DFT results

Crystal; Symmetry; Functional; r2SCAN electron-phonon coupling strength
LiNi2Si; Fm-3m; linear response in r2SCAN; 0.28
Nb1 O3 Ra1; Pm-3m; linear response in r2SCAN; 0.21
Bi4 La2 Rh1; P-4m2; linear response in r2SCAN; 1.46